First-principles data

MnIr(112)/indium antimonide (110) interface / r2SCAN+rVV10 (remark: this method failed a lab check: work of separation) / ideal work of separation (W$_{sep}$) 2.49 J/m^2
yttrium fluorosulfide (0001)/Zn$_3$Mo$_2$O$_9$(001) interface / r2SCAN+rVV10 / ideal work of separation (W$_{sep}$) 1.00 J/m^2 / minimum atom–atom distance between film and substrate 1.90 angstrom / interfacial dipole energy 1.47 eV
ZrGeTe homobilayer / r2SCAN+rVV10 (remark: this method failed a lab check: work of separation) / work of adhesion (W$_{ad}$) 0.479 J/m^2
GeAsSe(001)/sodium selenide (110) interface / r2SCAN+rVV10 / ideal work of separation (W$_{sep}$) 0.25 J/m^2 / minimum atom–atom distance between film and substrate 3.00 angstrom / interfacial dipole energy 0.36 eV
sodium yttrium sulfide (0001)/SrMg$_2$Bi$_2$(0001) interface / r2SCAN+rVV10 / ideal work of separation (W$_{sep}$) 0.46 J/m^2 / minimum atom–atom distance between film and substrate 2.73 angstrom / interfacial dipole energy -2.05 eV
ruthenium diboride (110)/arsenic(0001) interface / r2SCAN+rVV10 / ideal work of separation (W$_{sep}$) 1.18 J/m^2 / minimum atom–atom distance between film and substrate 2.09 angstrom / Φ(RuB$_2$) − Φ(As) 0.873 eV
titanium carbide (100)/Ca$_3$PN(110) interface / r2SCAN+rVV10 (remark: this method failed a lab check: work of separation) / ideal work of separation (W$_{sep}$) 0.870 J/m^2
SrGa$_4$(103)/cesium sulfide (101) interface / r2SCAN+rVV10 (remark: this method failed a lab check: work of separation) / ideal work of separation (W$_{sep}$) 0.577 J/m^2